[r2SCAN meta-GGA] In6MgSr (space group Amm2, orthorhombic): states at the Fermi level = 0.48 per eV per atom
[r2SCAN meta-GGA] Au6BaSi2 (space group P4/mmm, tetragonal): states at the Fermi level = 0.25 per eV per atom
[r2SCAN meta-GGA] YMg4Rh2 (space group P42/mnm): states at the Fermi level = 0.52 per eV per atom
[r2SCAN meta-GGA] Ni3Sr (space group R-3m, rhombohedral): states at the Fermi level = 0.91 per eV per atom
[r2SCAN meta-GGA] Ga4ScZn (space group Immm, orthorhombic): states at the Fermi level = 0.28 per eV per atom
[r2SCAN meta-GGA] CoRhTi2 (space group Fm-3m, cubic): states at the Fermi level = 0.66 per eV per atom
[r²SCAN+rVV10] AuBi2Se2 (space group P2_1/m, monoclinic): states at the Fermi level = 0.19 per eV per atom
[r2SCAN meta-GGA] Ge4Ir2LaSr (space group Amm2, orthorhombic): states at the Fermi level = 0.45 per eV per atom